Calculations on cubic perovskite HfPbO3 with MACE-MPA-0 (machine-learned potential) yield a unit cell volume of 71.89 Å³ and a number of atoms in the cell of 5.